Calculated properties

[r2SCAN+rVV10] AlGd₂SiI₂ (P3m1): energy above hull = 0.0 meV/atom, cohesive energy = 4.48 eV/atom, states at Fermi level = 0.24 per eV per atom, unenhanced Sommerfeld coefficient = 3.36 mJ/(mol K²), density = 6.00 g/cm³, formation energy with spin-orbit coupling = -1.126 eV/atom
[PBEsol+DMFT] Zr4Ir4FeCoNi2Al4 (I-42m): electronic heat capacity coefficient γ = 43.79 mJ/(mol K²)
[r2SCAN meta-GGA] Pb₃Pt₂RhLaCa₂ (Amm2): energy above hull = 0.0 meV/atom, cohesive energy = 4.52 eV/atom, states at Fermi level = 0.63 per eV per atom, unenhanced Sommerfeld coefficient = 13.41 mJ/(mol K²), density = 10.46 g/cm³, formation energy with spin-orbit coupling = -0.801 eV/atom
[r2SCAN meta-GGA] ordered Sr₀.₅Ca₀.₅F₂ (I4₁/amd): vibrational entropy (50 K) = 3.6 J/(mol K), vibrational entropy (100 K) = 17.7 J/(mol K), vibrational entropy (200 K) = 50.1 J/(mol K), vibrational entropy (298 K) = 75.3 J/(mol K), vibrational entropy (600 K) = 124.5 J/(mol K), vibrational entropy (1000 K) = 162.0 J/(mol K)